Computed values

When Sb8Se3S9 (P-1) is calculated with HSE06+D3, the cell volume V is 943.2 Å³ and the number of atoms in the cell is 40.